Simulation summary

* GaAsO₄ (I4̄, No. 82): DFT (r2SCAN) maximum thickness-shear electromechanical coupling coefficient k² 7.8 %, maximum e31,f 0.43 C m⁻², maximum energy harvesting figure of merit e31,f²/ε 3.8 GPa
* Na₂BaSiO₄ (I4̄2m, No. 121): DFT (PBEsol) maximum thickness-shear electromechanical coupling coefficient k² 3.9 %, maximum e31,f 0.83 C m⁻², maximum energy harvesting figure of merit e31,f²/ε 5.1 GPa